DFT results

Li₂BaMn₂As₃ in Cmc2₁, #36 by r2SCAN -> ρ 4.58 g/cc, energy above the lowest-energy combination of other phases 73 meV per atom, cohesive energy 3.36 eV/atom, DOS at EF 0.25 per eV per atom
manganous ferrite in P2/m, #10 by r2SCAN+U -> ρ 4.93 g/cc, energy above the lowest-energy combination of other phases 155 meV per atom; vs experiment: MnFe2O4 (spinel, Fd-3m): density 5 g/cm³ (X-ray density)